[rigid-ion Morse (force field)] ordered Zr₀.₅Ti₀.₅O₂ (space group C2/m): unit cell volume (24 atoms) = 312.3 Å³
[r2SCAN] Rh₂MnGa (space group Fm3̄m): volume of the conventional unit cell (Z = 4) = 218.7 Å³